First-principles data

Q: What does PET-OMat-S (machine-learned potential) give for orthorhombic HfNiSi₂ in Pmn2₁?
A: The cell volume V (Z = 2) is 113.7 Å³.

Task: estimate the r²SCAN result for LaPtSn in P-62m.
Answer: cell volume (9 atoms) 215.2 Å³

Task: estimate the PBEsol result for La6P5S in C2/m.
Answer: cell volume 632.6 Å³, number of formula units Z 2 and volume per atom 26.36 Å³

Task: estimate the PET-OMAD-S+D3(BJ) (machine-learned potential) result for trigonal TiSn₃S₄Se₄ in P3m1.
Answer: unit cell volume 259.0 Å³ and number of atoms in the cell 12

Task: estimate the r2SCAN+rVV10 result for AgMg2AlTe4 in I-42m.
Answer: unit cell volume 508.8 Å³, number of formula units Z 2 and volume per atom 31.80 Å³

Task: estimate the r2SCAN+U result for gillespite I (BaFeSi₄O₁₀).
Answer: unit cell volume 922.9 Å³ and number of atoms in the cell 64

Task: estimate the r²SCAN result for K4Si2(OH)F11 in P212121.
Answer: cell volume 1052 Å³ and number of formula units Z 4

Task: estimate the r²SCAN result for hexagonal Y₃Pd₃Ag₂ in P6₃/mcm.
Answer: volume of the unit cell (16 atoms) 344.0 Å³

Task: estimate the GFN1-xTB (tight binding) result for rhombohedral Nb₆Mo in R3̄.
Answer: conventional cell volume (hexagonal axes, Z = 3) 390.1 Å³

Task: estimate the MACE-MPA-0 (machine-learned potential) result for CuAl2 in Cmcm.
Answer: cell volume (Z = 4) 174.9 Å³

Q: What does r²SCAN give for LaAlSi2 in P-3m1?
A: The volume of the conventional unit cell is 174.0 Å³, the number of atoms in the cell is 8 and the volume per atom is 21.75 Å³.

Q: What does PET-OMat-S (machine-learned potential) give for hexagonal Zr₃Sn in P6₃/mmc?
A: The conventional cell volume is 178.7 Å³ and the number of atoms in the cell is 8.